DFT results

DFT-LDA gives BeSe2Zn in No. 122 a formation enthalpy of -0.74 eV atom⁻¹.